Simulation summary

Crystal & Space group & Method & Unscreened plasma frequency ω$_{p}$ from the r²SCAN functional [eV] & r2SCAN resistivity of a square wire of width 8 nm at 300 K [micro-ohm cm] & ρ$_{ph}$(77 K) from Ziman's formula with r2SCAN [micro-ohm cm] & Drude mean free time of electrons at 300 K from the r2SCAN functional [fs] & r2SCAN relative temperature coefficient of the electron-phonon resistivity, d(ln ρ)/dT, at 300 K [% per K] & r2SCAN electrical resistivity anisotropy ratio (max/min) \\
\hline
PtHo & Pnma & r²SCAN & 4.08 & 30.8 & 4.24 & 14.6 & 0.343 & 1.90 \\